Computed values

DFT (PBE) predicts that YCu5S4 [#13] has a unit cell volume of 343.8 Å³, a number of atoms in the cell of 20 and a volume per atom of 17.19 Å³.